* HgZn3S4 [P-43m], holes: HSE06+SOC largest ratio of power factor to scattering time at 300 K 17 ×10¹⁰ W/(m K² s), largest ratio of power factor to scattering time at 600 K 50 ×10¹⁰ W/(m K² s), largest ratio of power factor to scattering time at 900 K 86 ×10¹⁰ W/(m K² s)
* Mg2SnSiP4 [No. 82], H_i defect: hybrid DFT (HSE06) (+/-) transition level above the valence band 1.66 eV, (+/-) transition level below the conduction band 0.68 eV
* PbHg2S2Se [Cmc21]: PET-OMat-S (machine-learned potential) G_Hill 6.53 GPa, modulus of elasticity (Hill average) 18.54 GPa, isotropic Poisson ratio (VRH) 0.421, longitudinal acoustic velocity (polycrystalline average) 2.655 km/s, S-wave velocity of the polycrystalline material 0.983 km/s, ΘD (elastic) 106.0 K
* 4H-zinc(II) sulfide [No. 186], mobile electrons: HSE06+SOC largest ratio of power factor to scattering time at 300 K 1.8 ×10¹⁰ W/(m K² s), largest ratio of power factor to scattering time at 600 K 5.0 ×10¹⁰ W/(m K² s), largest ratio of power factor to scattering time at 900 K 9.1 ×10¹⁰ W/(m K² s)
* Li6Mn2ON2S [No. 7]: hybrid DFT (HSE06) calculated bandgap 1.4 eV
* TiAg5 [No. 123]: DFT (PBEsol) lowest zone-centre optic mode frequency (negative when imaginary) 63.58 cm^-1, ρph(300 K) in the ab plane 15.75 μΩ-cm, c-axis resistivity due to electron-phonon scattering at 300 K 28.16 μΩ-cm, EPC constant λ 0.571, mean free path of electrons at 300 K 9.577 nm
* SrInPaO5 [No. 15]: DFT (r2SCAN) average volume per atom 17 Å3/atom
* stannite-type copper magnesium tin sulfide: r2SCAN+rVV10 calculated density 4.06 g/cm³, energy relative to competing phases 29 meV/atom, cohesion energy 3.96 eV atom⁻¹
* Hf3O5(TeO3) [No. 147]: DFT (r2SCAN) bulk elastic modulus 83 GPa
* NaInAs [No. 12], +1% biaxial strain in the (001) plane, other dimensions held: DFT (PBEsol) average DOS within approximately ±0.2 eV of the Fermi level 0.104 states/eV per atom, strain energy per atom 0.941 meV/atom, average in-plane stress (tensile positive) 0.800 GPa
* Na3Sr7Pt2 [No. 65]: DFT (r2SCAN) DOS at EF with SOC 0.48 per eV per atom
* Si (111)/ZrSi interface: r2SCAN with HSE06 band edges (remark: this method failed a lab check: a barrier's change on adding atoms) electron Schottky barrier 0.264 eV, hole Schottky barrier 0.855 eV
* CoNi14Ir [No. 38]: DFT (r2SCAN) net magnetization 0.8 μ_B/atom
* RaEuCuFeO5 [No. 99]: r2SCAN+U E_above_hull 0.0 meV/atom, calculated density 7.90 g/cm³, ΔHf (incl. SOC) -2.268 eV atom⁻¹
* cubic Ca3BiN (110)/rhombohedral AlF3 (10-14) interface: r2SCAN+rVV10 with HSE06 band edges Ev(Ca3BiN) - Ev(AlF3) 9.09 eV, Ec(Ca3BiN) - Ec(AlF3) -0.950 eV
* Sc4ZrNi2Bi [No. 140]: DFT (r2SCAN) shear modulus of elasticity 31 GPa, Young's modulus 81 GPa